Ag7S2Se2 in Cm, No. 8 by r2SCAN meta-GGA → theoretical band gap 0.00 eV